r2SCAN run on NiRuRh (Imm2) finished: size of the Ru NMR quadrupolar coupling CQ = 20.4 MHz, highest Ru NQR frequency = 5.43 MHz, Vzz at the Rh nucleus = -2.60 ×10²¹ V/m², asymmetry parameter η of the Rh EFG tensor = 0.94
r2SCAN run on BaSrPd2In2 (P-3m1) finished: size of the Sr NMR quadrupolar coupling CQ = 17.6 MHz, highest Sr NQR frequency = 2.93 MHz, Vzz at the Pd nucleus = 6.63 ×10²¹ V/m², asymmetry parameter η of the Pd EFG tensor = 0.00, size of the Pd NMR quadrupolar coupling CQ = 106 MHz, highest Pd NQR frequency = 31.7 MHz